At the PBE0 level, Li2Ba2AsBi [P-6m2] (on the lattice of Li2Ba2SbBi) shows a computed band gap of 1.79 eV.

According to r2SCAN+rVV10 shifted to the HSE06 gap, Na₄PoS [I4₁/amd] has a refractive index at long wavelengths of 2.05, an electronic permittivity of 4.19, a refractive index at 589 nm of 2.22, a birefringence at long wavelengths of 0.000, a birefringence at 589 nm of 0.026 and an onset of direct absorption at 1 per μm of 2.45 eV.

At the PET-MAD-S 1.6 (machine-learned potential) level, rhombohedral BaBiO3 [R-3] (+1.5% biaxial strain in the (11-20) plane) (remark: doubtful: the cells may differ in a second way, such as a distortion that only some of them made, so their differences needn't come from the stated change) shows a lowest optical phonon at the zone centre (negative if imaginary) of 56.64 cm⁻¹.

According to r2SCAN+rVV10, a hafnium silicate (100)/Sr₂PdO₃(101) stack has a work of separation of 0.81 J/m², a shortest distance across of 1.92 Å and an interface dipole of 2.88 eV.

At the r2SCAN meta-GGA level, a (112̄0)-oriented Mn₂AsSb surface [P6̄m2] (7.5 Å thick) shows a density of states within about 0.2 eV of the Fermi level of 0.471 states/eV per atom, a spin polarisation near the Fermi level of 30.75 % and a largest spin moment on one atom of 4.034 μB.

According to r2SCAN+rVV10, P-3m1 BaMg2As2(0001) on P-3m1 CaZn2P2(0001) has a work of separation of 0.923 J/m², a shortest distance across of 2.61 Å and an interface dipole of -0.728 eV.

According to r2SCAN meta-GGA, Y₃Al₄ [Immm] has an elastic constant (C11) of 76.4 GPa, an elastic constant (C12) of 51.4 GPa, an elastic constant (C13) of 44.1 GPa, an elastic constant (C22) of 158 GPa, an elastic constant (C23) of 33.4 GPa and an elastic constant (C33) of 157 GPa.

At the r2SCAN meta-GGA level, YCo₃O₆ [C2/m] shows a volume of 10.7 Å³/atom.

At the r2SCAN meta-GGA level, YSc₂AuN [P4/mmm] shows a nearest neighbours (Sc–N) of 2.19 Å, a nearest neighbours (Y–N) of 2.39 Å and a nearest neighbours (Y–Au) of 3.10 Å.

According to r2SCAN meta-GGA, SrPtIn₆ [P4/mmm] has a nearest neighbours (In–In) of 2.76 Å, a nearest neighbours (Pt–In) of 2.80 Å and a nearest neighbours (Sr–In) of 3.60 Å.

According to r2SCAN and r2SCAN+rVV10, Mg₂Cd₂Te₃Se [C2] (remark: signs depend on the cell's orientation) has a Pockels coefficient (r61) of 2.86 pm/V, a Pockels coefficient (r32) of -2.74 pm/V, a Pockels coefficient (r43) of -2.69 pm/V, a Pockels coefficient (r12) of 2.53 pm/V, a Pockels coefficient (r41) of -2.01 pm/V and a Pockels coefficient (r52) of -1.78 pm/V.

According to r2SCAN+U+rVV10, HgCoF₂ [R3̄m] has a nearest neighbours (Co–F) of 2.05 Å and a nearest neighbours (Hg–F) of 3.08 Å.

At the r2SCAN meta-GGA level, RhAuAl2 [Cm] shows a field gradient Vzz (Rh) of 2.09 ×10²¹ V/m² and a field gradient's asymmetry (Rh) of 0.26.

According to r2SCAN meta-GGA, YNbAl [P4/nmm] has a permittivity at 633 nm (ε1) of 0.35 and a permittivity at 633 nm (ε2) of 17.

According to r2SCAN meta-GGA, BaIrGa₃ [Imma] has a states at Fermi level with spin-orbit coupling of 0.26 per eV per atom.

At the r2SCAN meta-GGA level, the (101) surface of γ-Nb4N3 [I4/mmm] (ending in half a plane of Nb over NbN) shows a tensile surface stress averaged over directions of 0.9 N/m.